We ran r²SCAN on 1T-Lu₂CCl₂ (P3̄m1) and found that its volume of the conventional unit cell (Z = 1) is 104.7 Å³ and its volume per atom is 20.94 Å³.

We ran PBE on InSb₂Te (R3̄m) and found that its conventional cell volume (hexagonal axes) is 361.8 Å³ and its number of atoms in the cell is 12.

We ran PBEsol+U on CaWO₄ (R3̄m) and found that its unit cell volume (hexagonal axes, Z = 3) is 199.3 Å³.

When O (Cmcm) is calculated with rev-vdW-DF2, the unit cell volume (8 atoms) is 93.56 Å³.

We ran TPSS on LaCsSeTe (R3m) and found that its cell volume (hexagonal axes) is 482.1 Å³ and its number of atoms in the cell is 12.

We ran r²SCAN on CdSb-type ZnSb and found that its unit-cell volume is 391.2 Å³ and its number of atoms in the cell is 16.

When ZnInGaSnN₄ (Pm) is calculated with LDA+U, the cell volume V (Z = 1) is 103.7 Å³.

We ran r²SCAN on Sc2Mn3Fe (P63/mmc) (remark: doubtful) and found that its volume of the unit cell (Z = 2) is 169.2 Å³.